Simulation summary

r²SCAN gives hexagonal Tb₂Rh₉B₆ (space group P6/mmm, No. 191) a bulk modulus of 220 GPa.

r²SCAN predicts that tetragonal Nb₄FeSi₃ (space group I4/mcm, No. 140) has a bulk modulus of 196 GPa.

r²SCAN predicts that orthorhombic AgPdO₂ (space group Pmmm, No. 47) has a bulk modulus of 136 GPa.

r²SCAN+rVV10 predicts that orthorhombic BaPrAuS₃ (space group Cmcm, No. 63) has a bulk modulus of 57 GPa.